First-principles data

* LaMgCu2 [P63/mmc], compare: mixture: RPBE volume V from the Hammer–Hansen–Nørskov functional (RPBE) 21.87 Å³/atom, E_form (GGA-RPBE) -0.196 eV/atom